DFT results

| Compound | Space group | Theory | Result |
|---|---|---|---|
| monoclinic Sr4As2O | P21/m | r2SCAN+rVV10 | unit cell volume 411.7 Å³; number of formula units Z 2 |
| hexagonal Ni2MoS5 | P-6m2 | r2SCAN+rVV10 | unit cell volume (Z = 1) 131.5 Å³ |
| tetragonal CeMg2Ga2 | P4/mmm | r2SCAN | unit cell volume (5 atoms) 111.9 Å³ |
| Ba2B6O9(OH)4 | P21 | PBE0 | unit cell volume 500.5 Å³; number of formula units Z 2 |